First-principles data

monoclinic Pd2Ag2Ga7 in #12
functional: r²SCAN
intraband plasma frequency: 5.28 eV
√⟨v_F²⟩: 8.00 ×10⁵ m/s
bulk resistivity × electron mean free path: 15.2 ×10⁻¹⁶ Ω m²
ωp,min: 4.60 eV
plasma frequency along the direction where it is highest: 6.22 eV
ρλ along the most favorable axis: 11.7 ×10⁻¹⁶ Ω m²

monoclinic Tl3AcSb2Te6 in #12
functional: r2SCAN+rVV10
n(Sb 5s) per atom summed over filled states: 1.9
occupied Sb 5s band centre relative to the VBM: -8.55 eV
n(Sb 5p) per atom summed over filled states: 2.6
n(Te 5s) per atom summed over filled states: 1.8
occupied Te 5s band centre relative to the VBM: -10.65 eV
n(Te 5p) per atom summed over filled states: 4.4

crystalline HfNbC2 on amorphous ZrO2 with 2 O/nm² between them
functional: r²SCAN
remark: a learned potential made the glass
vacuum WF of the gate electrode with the dielectric removed: 5.440 eV
work of separation W_sep without relaxation: 4.037 J/m^2

zinc selenide (110)/hexagonal molybdenum disulfide (0001) heterostructure
functional: r2SCAN+rVV10 with HSE06 band edges
hole barrier from ZnSe into MoS2: -0.48 eV
electron barrier from MoS2 into ZnSe: 0.42 eV

monoclinic Sc8CoCu2(100) in #12, top layer Sc, then Cu
functional: r²SCAN
μ_loc (topmost Co atoms): 0.56 μB

trigonal NiU2O6 in #150, at 600 K
functional: r2SCAN+U
force from third-order IFCs as % of that from second-order IFCs at classical thermal displacements: 20
100 × τ_4ph⁻¹/τ_total⁻¹ for heat-carrying modes: 5
percentage of lattice thermal conductivity from wave-like tunnelling: 23

In5AlSb4As2 in P3m1
functional: r2SCAN50
calculated E_gap: 2.02 eV

potassium chloride (100) deposited on tin monoxide (001)
functional: r2SCAN+rVV10
work of separation per unit area: 0.17 J/m^2
minimum interfacial distance: 3.76 Å
interface dipole potential step ΔV: -0.27 eV

Fe-langasite Sr3Fe3SbSi2O14
functional: r2SCAN+U
remark: without LO-TO splitting
highest optical phonon frequency at Γ: 987 cm-1

monoclinic CaYNi in #12
functional: r²SCAN
ρλ along the worst axis: 25.5 ×10⁻¹⁶ Ω m²
spin polarization P of the electric current: -2 %

orthorhombic AlVMoO7 in #62, at 600 K
functional: r²SCAN
median phonon MFP for thermal transport: 2.5 nm
median group velocity vg of the heat carriers: 3.1 km s⁻¹
median lifetime of the phonons responsible for heat conduction: 0.74 ps

rhombohedral perovskite PrNiO3
functional: r2SCAN+U
real part of the relative permittivity at 633 nm: 1.3
imaginary dielectric function ε2(633 nm): 3.7

P4/mmm MnPd(110) on P31c Si3N4(10-10)
functional: r2SCAN+rVV10 with HSE06 band edges
remark: this method failed a lab check: a barrier's change between two metals on one substrate
ΦBn: 4.18 eV
ΦBp: 1.96 eV

orthorhombic Mg3AgZn in #59
functional: r²SCAN
DOS at the Fermi level: 0.33 per eV per atom

tetragonal Ba2BiH in #129, temperature: 300, mass of: H, mass: 35.0
functional: Boltzmann equation in r2SCAN, with H's mass set to 35
wave-like tunneling fraction of the lattice thermal conductivity at 300 K from the Boltzmann transport equation in r2SCAN with the mass of one element altered: 4.51 %
4-phonon to total scattering rate ratio τ_4ph⁻¹/τ_tot⁻¹ for heat-carrying modes with one element's mass rescaled (phonon BTE, r2SCAN, 300 K): 17.9 %
κ-weighted median phonon MFP at 300 K with mass substitution on one element (Boltzmann transport, r2SCAN meta-GGA): 12.7 nm
κph,a (300 K, r2SCAN BTE, modified mass for one atomic species): 1.79 W/m-K
phonon thermal conductivity along the b axis at T = 300 K from r²SCAN Boltzmann transport calculations with the mass of one atomic species modified: 1.79 W/m-K
c-axis lattice thermal conductivity at 300 K from the Boltzmann transport equation in r2SCAN with the atomic mass of one element altered: 1.25 W/m-K

rhombohedral SrAg2Al in #166
functional: r²SCAN
modulus of elasticity in shear: 23.9 GPa
modulus of elasticity: 61.5 GPa
Poisson coefficient: 0.29
mass per unit volume: 5.55 g/cm^3
modulus of hydrostatic compression: 46.3 GPa
universal anisotropy: 1.1